DFT results

r²SCAN, with independent particles run on Hf3ZrO [P-1] finished: k_film(365 nm) = 2.70, film refractive index at 365 nm = 2.29
r²SCAN+rVV10 run on NiSnSb2S6 [Pnnm] finished: crystallographic density Dx = 4.74 g/cm3, ΔE vs. competing phases = 72 meV atom⁻¹, atomisation energy per atom = 3.59 eV atom⁻¹
HSE06 run on Sr8Mn3RuO16 [I4/mmm] finished: largest absolute integrated magnetization in any Mn atomic sphere = 3.13 μB, largest absolute integrated magnetization in any Ru atomic sphere = 1.61 μB, largest absolute integrated magnetization in any O atomic sphere = 0.14 μB
PBEsol run on IrCu2Al4 [Cmmm] finished: elastic Debye temperature θD = 485.4 K